Calculated properties

LiLu₂Ir (space group Fm-3m)
functional: r²SCAN
states at the Fermi level: 0.44 per eV per atom

PbAt2 (space group P63mc)
functional: r2SCAN+rVV10
distance to the next valence band: 0.43 eV

Ca2Ag4In5 (space group Immm)
functional: r²SCAN
states at the Fermi level: 0.34 per eV per atom

BaSr(O₂)₂ (space group P4/mmm)
functional: r²SCAN
density: 5.20 g/cm³
energy above competing phases: 39 meV/atom
cohesive energy: 4.59 eV/atom

Sc₂RuGe₂ (space group P4/mbm)
functional: r²SCAN
plasma frequency: 3.25 eV
rms Fermi velocity: 4.17 ×10⁵ m/s
resistivity times mean free path: 20.1 ×10⁻¹⁶ Ω m²
lowest plasma frequency: 2.25 eV
highest plasma frequency: 4.65 eV
resistivity times mean free path along best axis: 10.6 ×10⁻¹⁶ Ω m²

TaRe5Te8 (space group P1), temperature: 600, bands: hse06, doping: 19
functional: Boltzmann transport at a constant relaxation time (r2SCAN's bands fitted to HSE06's, without spin-orbit coupling)
Seebeck coefficient with 10¹⁹ electrons per cm³ at 600 K from the bands alone: -464 μV/K
conductivity mass with 10¹⁹ electrons per cm³ at 600 K: 1.26 mₑ
complexity factor with 10¹⁹ electrons per cm³ at 600 K: 1.8
peak power factor with electrons at 600 K for 10 fs: 18.9 μW/(cm K²)
peak power factor with electrons at 600 K for 10 fs along the best axis: 25.0 μW/(cm K²)
ratio of the best axis's peak power factor with electrons at 600 K to the worst axis's at that doping: 2.5

Cs₂WS₄ (space group Pnma)
functional: r2SCAN+rVV10 and r2SCAN
strongest infrared line: 467 cm-1
strongest infrared line's intensity: 353 km/mol
total infrared intensity: 1155 km/mol
highest polar longitudinal frequency: 494 cm-1

amorphous 48SnO₂-34ZnO-18WO₃ (mol%)
functional: r2SCAN+rVV10
remark: a learned potential made the glass
density: 6.405 g/cm³
Young's modulus: 94.346 GPa
mean coordination of the cations: 5.269
mean bond length: 2.005 Å
formation energy: -1.822 eV/atom

ZrFe₄Ge₆ (space group I-42m)
functional: r²SCAN
log moment slope with log volume: 7.58
hydrostatic bulk modulus: 121 GPa

CrO₃ (space group Ama2)
functional: r2SCAN+rVV10
elastic constant (C44): 2.9 GPa
elastic constant (C55): 8.1 GPa
elastic constant (C66): 13.1 GPa

Sr₂Th₃Si₃C(0001) (space group P6₃/mcm)
functional: r²SCAN
surface energy: 0.91 J/m2

antiperovskite Fe₃PtN(111), terminated by N over Fe₃Pt
functional: r²SCAN
work function: 5.71 eV

CaZrO₃/Ge heterojunction
functional: r2SCAN with hybrid band edges
remark: a learned potential made the glass; this method failed its lab check
electron barrier: 2.58 eV
hole barrier: 2.653 eV

Cu2FeSnSe4 (space group I-42m), (101) surface, ending in half a plane of Sn over Se, from the bulk band edges
functional: r²SCAN
surface ionization energy: 5.31 eV

Ba₃Te (space group R-3m)
functional: r2SCAN+rVV10
states at the Fermi level: 0.89 per eV per atom

SnPb₁₂Si (space group R3m)
functional: PET-OMat-S (machine-learned potential)
formation energy: 0.32 eV/atom